DFT results

## La2Br5Cl in Pm
r2SCAN+rVV10 results
average QTAIM charge of La: 2.04 e
average QTAIM charge of Br: -0.67 e
average QTAIM charge of Cl: -0.73 e

## Fe1 Rh9 Ta2 in P4/mmm
DFT (r2SCAN) results
average QTAIM charge of Ta: 1.61 e
average QTAIM charge of Fe: 0.77 e
average QTAIM charge of Rh: -0.44 e

## Ba6Sn2NF in Fm-3m
r2SCAN+rVV10 results
average QTAIM charge of Ba: 1.18 e
average QTAIM charge of Sn: -2.17 e
average QTAIM charge of N: -1.86 e
average QTAIM charge of F: -0.90 e

## Pd1 Ru4 Sc5 in P4/mmm
DFT (r2SCAN) results
average QTAIM charge of Sc: 1.50 e
average QTAIM charge of Ru: -1.54 e
average QTAIM charge of Pd: -1.33 e

## Ga1 Pt1 Rh4 in Cmmm
DFT (r2SCAN) results
average QTAIM charge of Rh: -0.06 e
average QTAIM charge of Pt: -0.56 e
average QTAIM charge of Ga: 0.79 e

## CoS2 in Pnnm
DFT (r2SCAN) results
average QTAIM charge of Co: 0.74 e
average QTAIM charge of S: -0.37 e

## Cu8 Y1 Zn3 in P3m1
DFT (r2SCAN) results
average QTAIM charge of Y: 1.65 e
average QTAIM charge of Cu: -0.28 e
average QTAIM charge of Zn: 0.20 e

## Fe1 Sc3 Zr1 in Pnma
DFT (r2SCAN) results
average QTAIM charge of Sc: 1.04 e
average QTAIM charge of Zr: -0.27 e
average QTAIM charge of Fe: -2.84 e

## FrInBi2 in C2/c
r2SCAN+rVV10 results
average QTAIM charge of Fr: 0.70 e
average QTAIM charge of In: 0.18 e
average QTAIM charge of Bi: -0.44 e

## Pt1 Rh1 Ta2 in P4/mmm
DFT (r2SCAN) results
average QTAIM charge of Ta: 1.13 e
average QTAIM charge of Rh: -0.84 e
average QTAIM charge of Pt: -1.42 e

## Ca2 La1 Si6 in P6/mmm
DFT (r2SCAN) results
average QTAIM charge of Ca: 1.37 e
average QTAIM charge of La: 1.37 e
average QTAIM charge of Si: -0.68 e

## F8 In2 Mn3 in C2/m
r2SCAN+U+rVV10 results
average QTAIM charge of Mn: 1.64 e
average QTAIM charge of In: 0.90 e
average QTAIM charge of F: -0.84 e